crystal  symmetry  method  mean optical dielectric constant
tetraindium tritelluride (In4Te3)  Pnnm, orthorhombic  r2SCAN+rVV10 and r2SCAN  17.01
Sr2PO3N  Pnma, orthorhombic  r²SCAN  3.34
cuprous azide (CuN3)  I41/amd, tetragonal  r2SCAN+rVV10 and r2SCAN  6.74
Bi4O4Se3  Amm2, orthorhombic  r²SCAN  11.07
Y3Ge6N11  P4bm, tetragonal  r²SCAN  5.35